Computed values

Task: estimate the r²SCAN result for monoclinic Au8Cu2Pd3 in P2/m.
Answer: states at the Fermi level per eV per atom of its element (Pd 4d) 0.42, states at the Fermi level per eV per atom of its element (Cu 3d) 0.097 and states at the Fermi level per eV per atom of its element (Au 5d) 0.084

Task: estimate the SevenNet-l3i5 (machine-learned potential) result for orthorhombic Ru2CuAg3 in Amm2.
Answer: shear modulus (Hill average) 25.05 GPa, Young's modulus (Hill average) 70.99 GPa, Poisson's ratio (Hill average) 0.417, longitudinal speed of sound in a polycrystal 4.098 km/s, transverse speed of sound in a polycrystal 1.547 km/s and elastic Debye temperature 209.2 K

Q: What does r2SCAN shifted to the HSE06 gap give for rhombohedral Ni2RbS3 in R-3m?
A: The refractive index at long wavelengths is 2.97, the electronic permittivity is 8.80, the refractive index at 589 nm is 3.04, the birefringence at long wavelengths is 0.898, the birefringence at 589 nm is 0.798 and the onset of direct absorption at 1 per μm is 1.50 eV.

Q: What does r²SCAN give for tetragonal AuCoSc2 in P4/mmm?
A: The sizes of spin moments (with spin-orbit coupling, Sc) is 0.18 μB and the sizes of spin moments (with spin-orbit coupling, Co) is 1.46 μB.